Computed values

Crystal; Space group; Functional; Result
RuTeS; #29; r2SCAN+rVV10; "unit-cell volume 220.4 Å³; number of atoms in the cell 12"
tin nitride; #159; PET-OMAD-S (machine-learned potential); unit-cell volume (28 atoms) 473.4 Å³
Cs2KMoBr4F2; #139; HSE06; unit-cell volume (Z = 2) 642.2 Å³
Ba2Pt2InSnGe4; #99; HSEsol; "unit-cell volume (10 atoms) 226.4 Å³; volume per atom 22.64 Å³"
MgZnSn2O6; #146; r²SCAN; "unit-cell volume (hexagonal axes) 340.4 Å³; number of atoms in the cell 30"
LaPtBiSb; #129; r²SCAN; "unit-cell volume 216.7 Å³; number of formula units Z 2"
BaCd3Se4; #194; PBEsol; "unit-cell volume 397.4 Å³; number of formula units Z 2; volume per atom 24.84 Å³"
Hf4RuRh3; #38; PET-OMat-S (machine-learned potential); "unit-cell volume 283.0 Å³; number of formula units Z 2"
NaLiCr2F8; Immm; PBEsol; unit-cell volume (24 atoms) 284.0 Å³
Mg4ScTi3Rh4Pt4; #111; PET-OMAD-S (machine-learned potential); "unit-cell volume 240.6 Å³; number of formula units Z 1"
Ba2SrTi3O9; #156; OFR2; "unit-cell volume 186.6 Å³; number of formula units Z 1"
Ag4Cu4BiSb3; P-43m; PBEsol; "unit-cell volume 231.9 Å³; number of formula units Z 1"
Pt3Ga5; #194; r²SCAN; unit-cell volume (Z = 2) 269.4 Å³
InGaAl2P4; #115; PBEsol+D3; "unit-cell volume 170.5 Å³; number of atoms in the cell 8; volume per atom 21.31 Å³"
SrY3Te4; #186; r2SCAN+rVV10; "unit-cell volume 492.3 Å³; number of atoms in the cell 16"
Sr2YSbO6; #225; r2SCANh; "unit-cell volume 568.8 Å³; number of atoms in the cell 40"
Fe2Pd4Pt3; #12; r²SCAN; unit-cell volume (Z = 2) 262.6 Å³
Sr2Mn4GeP3; #123; r²SCAN; "unit-cell volume 396.4 Å³; number of formula units Z 2"
C8H24In2N2; P21/c; LDA; unit-cell volume (Z = 2) 602.4 Å³
La3Y3Zn3AlTl2; #44; r²SCAN; "unit-cell volume 638.2 Å³; number of formula units Z 2"
Al3PAs2; P3m1; PBE; "unit-cell volume 135.7 Å³; number of atoms in the cell 6"
TaReTe4; #51; PBE; "unit-cell volume 345.2 Å³; number of atoms in the cell 12"
In4AlP4As; #44; GFN1-xTB (tight binding); "unit-cell volume 510.8 Å³; number of formula units Z 2; volume per atom 25.54 Å³"
Na2YAgIBr5; P1; HSE06; unit-cell volume (Z = 1) 338.2 Å³
AgCuAl; #156; PBEsol; "unit-cell volume 43.61 Å³; number of formula units Z 1; volume per atom 14.54 Å³"
Ca3Ni2Sn3; Cmcm; r²SCAN; unit-cell volume (32 atoms) 743.4 Å³
GaAl3AsP2Sb; #38; MACE-MPA-0 (machine-learned potential); unit-cell volume (16 atoms) 374.3 Å³
Ta3Zr2CN4; P3m1; PET-OMat-S (machine-learned potential); "unit-cell volume (Z = 1) 116.2 Å³; volume per atom 11.62 Å³"
Co5Ni4Pt4; #87; r²SCAN; "unit-cell volume (26 atoms) 319.5 Å³; volume per atom 12.29 Å³"
ordered In0.8Al0.2Sb; #160; HSE06; unit-cell volume (hexagonal axes, 30 atoms) 1016 Å³
Na2PO8Cl; #143; PBEsol; "unit-cell volume 309.9 Å³; number of formula units Z 1; volume per atom 25.83 Å³"
NaDySe2; #166; PET-OMat-S (machine-learned potential); "unit-cell volume (hexagonal axes, Z = 3) 312.3 Å³; volume per atom 26.03 Å³"